Calculated properties

Formula, Symmetry, Theory, Result
Al3N2As, "I-4m2, No. 119", r²SCAN, conventional cell volume 164.0 Å³; number of formula units Z 2
CrZnCsSe3, "P21/m, No. 11", r²SCAN+rVV10, conventional cell volume (Z = 2) 319.0 Å³; volume per atom 26.58 Å³
SbNbAs2Cl2, "P-6m2, No. 187", PBE+D3(BJ), conventional cell volume (6 atoms) 124.8 Å³
Cu2TeSe6, "P-31m, No. 162", TM, conventional cell volume 181.5 Å³; number of formula units Z 1
Ta3NdS6, "P6322, No. 182", r²SCAN, conventional cell volume (20 atoms) 417.0 Å³; volume per atom 20.85 Å³
KSmS2, R-3m, GGA-PBEsol, conventional cell volume (hexagonal axes) 315.2 Å³; number of formula units Z 3
Al2NaRbTe4, "P4/mcc, No. 124", HSEsol, conventional cell volume 487.8 Å³; number of formula units Z 2; volume per atom 30.49 Å³
WNbS2Se2, R3m, SCAN+rVV10, conventional cell volume (hexagonal axes) 359.6 Å³; number of formula units Z 3; volume per atom 19.98 Å³
Ni5Zr, "P6/mmm, No. 191", r²SCAN, conventional cell volume 74.94 Å³; number of formula units Z 1
Ga4B2As3Sb3, "P3m1, No. 156", r²SCAN, conventional cell volume 272.3 Å³; number of formula units Z 1
SnRhNb, "F-43m, No. 216", vdW-DF-cx, conventional cell volume (Z = 4) 234.2 Å³
V3Ta2HfC6, "P4mm, No. 99", r²SCAN, conventional cell volume 124.6 Å³; number of formula units Z 1